Simulation summary

formula	space group	method	result
Mg₃SeS₂	No. 164	HSEsol	unit cell volume 108.8 Å³; number of atoms in the cell 6
barium disilicide	No. 194	r2SCAN	cell volume (Z = 2) 151.6 Å³
Hf₂TiO₆	No. 14	r2SCAN+U	unit cell volume (36 atoms) 412.6 Å³; volume per atom 11.46 Å³
Ni2ZrSi	P63/mmc	PBE	conventional cell volume (8 atoms) 112.1 Å³
nickel digermanide	No. 58	r2SCAN+rVV10	cell volume V (6 atoms) 90.93 Å³
AsTe₅	No. 65	r2SCAN+rVV10	cell volume 361.6 Å³; number of formula units Z 2
K₃Li₃Bi₂	No. 187	PBEsol	volume of the unit cell 266.8 Å³; number of formula units Z 1
Co₃Cu₂	No. 71	MEAM (force field)	unit cell volume (Z = 2) 114.5 Å³
KInP₂S₇	No. 5	r2SCAN	cell volume (22 atoms) 564.1 Å³; volume per atom 25.64 Å³
BaPbSn₂O₆	No. 25	TPSS	conventional cell volume 141.4 Å³; number of formula units Z 1
KCoO2	P63/mmc	r2SCAN+rVV10	unit cell volume (Z = 2) 86.72 Å³; volume per atom 10.84 Å³
ScBN₂	No. 156	MACE-MPA-0 (machine-learned potential)	conventional cell volume 39.90 Å³; number of atoms in the cell 4; volume per atom 9.976 Å³
C₅H₁₈N₂O₂₁Se₆V₃	No. 1	r2SCAN+U+rVV10	volume of the unit cell 581.9 Å³; number of atoms in the cell 55
ZrTi6N7	R-3m	PET-OMAD-S (machine-learned potential)	conventional cell volume (hexagonal axes, 42 atoms) 404.4 Å³
PdICl	No. 148	r2SCAN+rVV10	unit cell volume (hexagonal axes) 1472 Å³; number of formula units Z 18
Y3SbP	Pnma	r2SCAN+rVV10	cell volume V 516.6 Å³; number of atoms in the cell 20